First-principles data

orthorhombic CrCoAgO4 (space group Imma, no. 74) by PBE+U (remark: another spin order may be lower) => total spin moment per formula unit 2.00 μB
orthorhombic CuGdScO4 (space group Cmcm, no. 63) by DFT-r2SCAN (remark: another spin order may be lower) => magnetic moment per formula unit 7.00 μB
Ce3Pd5Si (space group Imma) by DFT-r2SCAN (remark: the magnetic order is undecided) => total magnetic moment 0.95 μB per formula unit
tetragonal CeTeCl (space group P4/nmm, no. 129) by r2SCAN+rVV10 (remark: the magnetic order is undecided) => net magnetic moment 0.00 μB/formula unit